Simulation summary

Crystal & Symmetry & Functional & net magnetization [μB per atom] \\
\hline
RbTlSiS3 & C2/m & DFT-HSE06 & 0.00 \\
monoclinic NiMnP$_4$ & P2/m & DFT-r2SCAN & 0.00 \\